Computed values

## Ge2TeSe (#160), temperature: 900, bands: hse06, doping: 19
Boltzmann transport at a constant relaxation time (r2SCAN's bands fitted to HSE06's, with spin-orbit coupling) results
n-type Seebeck coefficient S (10¹⁹ cm⁻³, 900 K, CRTA): -375 μV K⁻¹
electron conductivity effective mass at 900 K and a carrier concentration of 10¹⁹ cm⁻³: 0.23 m_e
n-type complexity factor Nv*K* at 900 K and n = 10¹⁹ cm⁻³: 5.7
peak thermoelectric power factor (PF) for electrons at 900 K with a constant relaxation time of 10 fs: 166.1 μW/(cm K²)
best-axis power factor S²σ at optimal electron doping at 900 K for a relaxation time of 10 fs: 177.1 μW/(cm K²)
peak σS² along the most favorable axis relative to σS² along the least favorable axis at equal n-type doping (900 K): 1.2

## Hg2ZnS3 (#36), vacancy on the Zn sublattice (V_Zn), at the chemical potential limit most favorable to the defect
r2SCAN with HSE06 band edges results
remark: further charges may be stable
defect formation energy at the valence band maximum (q = +4): -0.10 eV
defect formation energy at the valence band maximum (q = +3): 0.13 eV
defect formation energy at the valence band maximum (q = +2): 0.32 eV
defect formation energy at the valence band maximum (q = +1): 1.12 eV
defect formation energy at the valence band maximum (q = 0): 1.48 eV
defect formation energy at the valence band maximum (q = -1): 2.81 eV

## MgMnO2 (#227)
r2SCAN+U results
max. atomic-sphere spin moment ms: 4.24 μB
energy difference E_non-AM − EAM between the most stable non-altermagnetic and altermagnetic orders: -2.5 meV per magnetic atom

## LiMgAlF6 (P321)
r2SCAN meta-GGA results
effective mass of holes in the a–b plane: 27 m_e
hole eff. mass (c direction): 14 m_e

## BiMn6O8(PO4) (#216)
r2SCAN+U results
n(Bi 6s) per atom summed over filled states: 1.8
occupied Bi 6s band centre relative to EF: -8.85 eV
n(Bi 6p) per atom summed over filled states: 1.2
occupied Bi 6p band centre relative to EF: -5.09 eV
n(Mn 3d) per atom summed over filled states: 5.0
occupied Mn 3d band centre relative to EF: -4.27 eV

## Sr2PdAu4Ga3 (#115)
r2SCAN meta-GGA results
Sr-site Vzz: 1.08 ×10²¹ V/m²
η of the EFG at Sr: 0.23
absolute value of the nuclear quadrupole coupling constant of strontium: 7.96 MHz
highest NQR transition frequency for Sr: 1.32 MHz

## La6RhO12 (#148)
r2SCAN meta-GGA results
TC: 4.4 K
mean-field transition temperature TMF: 6.7 K
Weiss temperature: 6.7 K
magnon band width: 2.7 meV
spin-wave stiffness: 6.6 meV Å²
exchange stiffness constant: 0.03 pJ/m

## Ca4YTe5 (I4/mmm)
r2SCAN+rVV10 results
remark: metallic, and in good metals electrons carry most of the heat
B/G ratio: 1.58
longitudinal wave speed cL: 4.25 km/s
vt: 2.49 km/s
average speed of sound: 2.76 km/s
Debye temp.: 261 K
minimum lattice thermal conductivity κ_min: 0.52 W/(m·K)

## PbFeO(BO3) (#62)
HSE06 hybrid DFT results
calculated smallest valence-to-conduction band separation at the same k-point: 3.52 eV
calculated fundamental gap including spin–orbit effects: 3.49 eV

## KLiGeO3 (Cmcm)
HSE06 hybrid DFT results
calculated smallest valence-to-conduction band separation at the same k-point: 5.42 eV
calculated fundamental gap including spin–orbit effects: 5.38 eV

## AgZn3InS5 (P1)
r2SCAN meta-GGA results
distance to the convex hull: 15 meV atom⁻¹
cohesive energy: 3.25 eV atom⁻¹
crystallographic density Dx: 4.48 g/cm³

## AmZn5 (#191)
r2SCAN meta-GGA results
reflectance at a wavelength of 450 nm: 59 %
reflectance at a wavelength of 550 nm: 57 %
reflectance at a wavelength of 633 nm: 58 %
reflectance at a wavelength of 650 nm: 58 %